First-principles data

## Tl2CeAs2O6 (C2/m)
r2SCAN+rVV10 results
quadrupole coupling size (As): 169 MHz
highest NQR line (As): 84.7 MHz